| compound | symmetry | functional | result | measured |
|---|---|---|---|---|
| NH4(HF)4F | I41/a | r2SCAN+rVV10 shifted to the HSE06 gap | absorption threshold for vertical transitions at α = 1 μm⁻¹ 9.93 eV; theoretical absorption edge offset above Eg 0.08 eV; absorption threshold for vertical transitions at α = 10 μm⁻¹ 10.58 eV; direct absorption coefficient at 589 nm 0.00 per μm; maximum theoretical PV efficiency for a 0.5-micrometer-thick absorber (direct absorption only) 0.0 % | - |
| columbite-type MgV2O6 | Pbcn | DFT-r2SCAN | mean Bader charge on magnesium atoms 1.78 e; mean Bader charge on vanadium atoms 2.35 e; mean Bader charge on oxygen atoms -1.08 e | - |
| gamma-SeO2 | - | r2SCAN+rVV10 | formation energy -0.75 eV per atom | SeO2 (tetragonal, P42/mbc): formation enthalpy -225.4 kJ/mol (298.15 K) |
| CrTiSbO6 | P42nm, No. 102 | r2SCAN+U | formation energy relative to the convex hull 2 meV atom⁻¹; crystal density 5.47 g cm⁻³; formation energy with SOC -2.425 eV per atom | - |